Compound  Space group  Theory  Effective mass of electrons [m₀]
trigonal MgZn5S4Se2  #156  BLYP  0.16
Cs2Ge4O7  P-3m1  r²SCAN  0.77